First-principles data

Formula, Space group, Method, Constant-volume heat capacity at 50 K [J/(mol K)], Constant-volume heat capacity at 100 K [J/(mol K)], Constant-volume heat capacity at 200 K [J/(mol K)], Constant-volume heat capacity at 298 K [J/(mol K)], Constant-volume heat capacity at 600 K [J/(mol K)], Constant-volume heat capacity at 1000 K [J/(mol K)]
Ba2Zn2Bi2O, P63/mmc, r2SCAN+rVV10, 81.9, 130.2, 158.2, 166.6, 172.2, 173.6
orthorhombic AlScSr2O5, No. 46, r2SCAN meta-GGA, 30.6, 80.1, 143.1, 175.5, 208.8, 218.7